Simulation summary

When PtVS3Se (space group No. 156) is calculated with rVV10, the density of states within about 0.2 eV of the Fermi level is 0.328 states/eV per atom, the spin polarisation near the Fermi level is 81.02 %, the shear modulus (Hill average) is 24.68 GPa, the Young's modulus (Hill average) is 62.59 GPa, the elastic constant C11 is 134.4 GPa and the elastic constant C12 is 48.56 GPa.

When MoCs2I3Br3 (space group No. 164) (+2% biaxial strain in the (0001) plane) is calculated with PBEsol, the magnetic moment is 0.22 μB per atom.

When CaScPdPt (space group F-43m) is calculated with r2SCAN, the bulk modulus is 101 GPa.

We ran rev-vdW-DF2 on PbSb2S4 (space group No. 166) and found that its formation energy is -0.43 eV per atom.

When P-4m2 HgCdTe2(112) [zincblende (110)] on Pnma CaSc2O4(001), fit 2 is calculated with r2SCAN+rVV10, the work of separation is 0.618 J/m², the shortest distance across is 2.20 Å and the interface dipole is 0.533 eV.

When SnCuTl2S4 (space group No. 82) is calculated with r2SCAN+rVV10, the electron density of states mass is 6.8 m_e, the effective density of conduction states at 300 K is 4.4e+20 per cm³, the distance to the next conduction band of its spin is 1.71 eV, the hole mass is 1.4 m_e, the hole density of states mass is 3.3 m_e and the effective density of valence states at 300 K is 1.5e+20 per cm³.

We ran r2SCAN on Ti3MgSr4O12 (space group No. 229) and found that its magnetisation is 0.096 T and its spin polarisation at Fermi level is -92 %.

When monolayer BiOI on Ag(111) is calculated with r2SCAN+rVV10 with HSE06 band edges (remark: this method failed a lab check: a barrier's change between two contacts, against spectra), the hole barrier is 2.62 eV.

When C10H20Cl2CuN4O10 (space group No. 2) is calculated with r2SCAN+rVV10, the field gradient Vzz (Cu) is -6.97 ×10²¹ V/m², the field gradient's asymmetry (Cu) is 0.42, the quadrupole coupling size (Cu) is 37.1 MHz, the highest NQR line (Cu) is 19.1 MHz, the field gradient Vzz (Cl) is 35.2 ×10²¹ V/m² and the field gradient's asymmetry (Cl) is 0.16.

We ran r2SCAN on Fe2SrO6 (space group No. 162) (remark: not the ground state; without LO-TO splitting) and found that its highest zone-center phonon is 695 cm⁻¹.

When TiReSi (space group P-62m) is calculated with r2SCAN, the interband ε2 (3 eV) is 24 and the interband ε2 (5 eV) is 10.

When PbSnPd4Sc4 (space group No. 83) is calculated with r2SCAN, the density of states within about 0.4 eV of the Fermi level is 0.482 states/eV per atom.

We ran r2SCAN on SnNa5P3 (space group No. 14) and found that its highest phonon frequency is 346 cm-1, its highest longitudinal phonon frequency at gamma is 346 cm-1, its mean phonon frequency is 167 cm-1, its Debye temperature of the mean phonon frequency is 320 K, its widest phonon gap is 9 cm-1 and its zero point energy is 31.0 meV/atom.

When NbTaY2Se8 (space group No. 5) is calculated with PBEsol, the lowest optical phonon at the zone centre (negative if imaginary) is 43.63 cm⁻¹.

We ran MS1 on V3Ta4 (space group No. 191) and found that its computed band gap is 0.00 eV.

When YMg (110) (Pm-3m) on cesium lead bromide (010) (Pnma), fit 2 is calculated with r2SCAN+rVV10, the shortest distance across is 2.67 Å and the interface dipole is -1.40 eV.

When Mg_{i} in ZnMgO2 (space group No. 26) (in the growth that favours it most) is calculated with r2SCAN with HSE06 band edges (remark: further charges may be stable), the formation energy with Fermi level in mid gap is 1.43 eV.

When interstitial Sb in Ca2Sb2O7 (space group Imma) is calculated with DD-RSH-CAM (remark: further charges may be stable), the transition level above valence band (+1/0) is 5.41 eV and the transition level below conduction band (+1/0) is 0.02 eV.

We ran r2SCAN on Zn12Au7Sr2 (space group No. 174) and found that its bulk modulus is 85 GPa.

We ran PBEsol on InZr6Hf (space group No. 65) (Cmmm order) (remark: doubtful: it relaxed to a cell whose proportions differ from the given one's by over 8%) and found that its formation energy is -0.11 eV per atom.

We ran r2SCAN on SnBiSbO6 (space group No. 163) and found that its electron Frohlich coupling is 1.97, its electron polaron binding is 109 meV, its electron polaron mass is 0.67 m_e, its hole Frohlich coupling is 2.34, its hole polaron binding is 130 meV and its hole polaron mass is 1.1 m_e.

When Sc4SiSe2S (space group No. 10) is calculated with r2SCAN, the states at the Fermi level is 0.38 per eV per atom.

We ran PBEsol on Pd2Ir7 (space group No. 189) (on the lattice of Ni7Pd2) and found that its elastic constant C33 is 1389 GPa, its elastic constant C44 is 165.1 GPa, its Poisson's ratio (Hill average) is 0.372, its longitudinal speed of sound in a polycrystal is 6.848 km/s, its transverse speed of sound in a polycrystal is 3.095 km/s and its elastic Debye temperature is 458.7 K.

When PuCsGeS3 (space group No. 11) is calculated with r2SCAN+rVV10, the magnetisation is 0.32 T.